[r²SCAN] BaLaGa3O7 (Cmm2): percentage of the positive CTE contribution offset by negative-Grüneisen modes at 300 K (r2SCAN) = 1 %, r2SCAN full-QHA average linear CTE at 300 K = 7.6 ×10⁻⁶ K⁻¹, absolute deviation from 5 × 10⁻⁶/K of the average CLTE between 300 and 1000 K, calculated with r²SCAN = 3.44 ×10⁻⁶ K⁻¹